- PtPb2O2F2 (I4/mmm, tetragonal): PBEsol volume 15.5 Å³ per atom
- HfPd2Au4 (C2/m): r2SCAN field gradient Vzz (Hf) 6.52 ×10²¹ V/m², quadrupole coupling size (Hf) 532 MHz, highest NQR line (Hf) 113 MHz, field gradient Vzz (Pd) -6.50 ×10²¹ V/m², field gradient's asymmetry (Pd) 0.67
- V2Ti4Si3C3 (C2/c, monoclinic): r2SCAN resistivity times mean free path along worst axis 24.7 ×10⁻¹⁶ Ω m²
- ordered Sn0.5Ge0.5O2 (Cmmm, orthorhombic): r2SCAN elastic constant (C44) 84.6 GPa, elastic constant (C55) 163 GPa, elastic constant (C66) 54.1 GPa
- BaBi2 (P21/m): r2SCAN+rVV10 field gradient Vzz (Ba) 3.61 ×10²¹ V/m², field gradient's asymmetry (Ba) 0.27, quadrupole coupling size (Ba) 20.6 MHz, highest NQR line (Ba) 10.4 MHz
- W3Ge (Pm-3n, cubic): PET-OMAD-S (machine-learned potential) bulk modulus 255 GPa
- Bi3Sr4SbO14 (C2/m, monoclinic): r2SCAN electron effective mass 0.31 electron masses
- CuMoO4-III (P-1), (110) surface: r2SCAN+U+rVV10 surface energy 0.89 J/m²
- RhYC2 (Amm2, orthorhombic): r2SCAN (remark: doubtful) mean Fermi velocity 3.697 10⁵ m/s
- Al2Zn5S8 (I-4m2, tetragonal): r2SCAN distance to the next valence band 0.00 eV
- PaCu2K2S4 (C2/m, monoclinic): r2SCAN distance to the next valence band of its spin 1.19 eV
- Nb2Cr3Al (R-3m): r2SCAN permittivity at 633 nm (ε1) 0.91, permittivity at 633 nm (ε2) 33
- SrNiF4 (Cmc21): r2SCAN+U energy above hull 14 meV/atom, density 4.59 g/cm³
- LaMnIrSi2 (I-4m2): r2SCAN volume 17.7 Å³ per atom
- Mg2AgZn (P4/mmm): r2SCAN states at the Fermi level 0.26 per eV per atom
- Mg2PbS3 (P3m1, trigonal): PET-OMat-S (machine-learned potential) formation energy -1.03 eV per atom
- beta-Si3N4 (P63/m), interstitial Mn: DD-RSH-CAM (remark: further charges may be stable) emission width at 300 K (hole capture at charge +1) 0.58 eV
- Pd2La3Ge3 (Cmcm, orthorhombic): r2SCAN plasma frequency 2.05 eV, rms Fermi velocity 3.07 ×10⁵ m/s, resistivity times mean free path 38.7 ×10⁻¹⁶ Ω m², lowest plasma frequency 1.19 eV, highest plasma frequency 2.73 eV, resistivity times mean free path along best axis 24.4 ×10⁻¹⁶ Ω m²
- SnCuNb2 (P4/mmm, tetragonal): r2SCAN unscreened plasma energy of free electrons 5.14 eV, least unscreened plasma energy over polarisations 4.75 eV, lowest plasmon 17.28 eV, sunlight absorbed by an opaque piece 41 %, daylight through a 10 nm film 26 %, width of hyperbolic range 0.00 eV
- Ir2TiO7 (Pnna, orthorhombic): r2SCAN+rVV10 volume 10.5 Å³ per atom
- ZnPtPdBa (R3m, rhombohedral): r2SCAN nearest neighbours (Pt–Zn) 2.60 Å, nearest neighbours (Pd–Zn) 2.63 Å, nearest neighbours (Ba–Pd) 3.17 Å
- tetragonal spinel Rh2CuO4: r2SCAN field gradient Vzz (O) -0.61 ×10²¹ V/m², field gradient's asymmetry (O) 0.93, quadrupole coupling size (O) 0.378 MHz, highest NQR line (O) 0.101 MHz
- GaPt4MgSc2 (P4/mmm, tetragonal): r2SCAN states at the Fermi level per eV per atom of its element (Sc 3d) 0.51, states at the Fermi level per eV per atom of its element (Pt 5d) 0.18, states at the Fermi level per eV per atom of its element (Ga 4s) 0.059, states at the Fermi level per eV per atom of its element (Ga 4p) 0.34
- Ti4SbN2S(11-20) (P-6m2, hexagonal), 6.4 Å slab: r2SCAN+D3(BJ) density of states within about 0.2 eV of the Fermi level 0.566 states/eV per atom